| Compound | Space group | Case | Functional | Upper cut-off frequency enclosing 50% of the integrated spectral thermal conductivity κ(ω) for 100 nm grains [cm⁻¹] | Upper cut-off frequency enclosing 90% of the integrated spectral thermal conductivity κ(ω) for 100 nm grains [cm⁻¹] |
|---|---|---|---|---|---|
| FeVAsO6 | P42nm | at 300 K | r2SCAN+U | 133 | 296 |
| ordered ZrBr1.5Cl1.5 | #189 | at 300 K | r2SCAN+rVV10 | 49 | 172 |
| Rb2CoF4 | #139 | at 300 K | r2SCAN+U | 58 | 258 |
| Ca3Mg2Cu2Sb4 | #164 | at 300 K | r2SCAN+rVV10 | 62 | 115 |